AlCo₂O₄ in #74 was studied in r2SCAN+U and HSE06, where its highest polar longitudinal frequency equals 764 cm-1.
Within r2SCAN meta-GGA, cristobalite-like BO₄P is found to have a highest polar longitudinal frequency of 1273 cm-1.
orthorhombic O₅Sm₂Ti was studied in r2SCAN meta-GGA, where its highest polar longitudinal frequency equals 874 cm-1.
La₃MnO₆ in #36 was studied in r2SCAN+U and HSE06, where its highest polar longitudinal frequency equals 656 cm-1.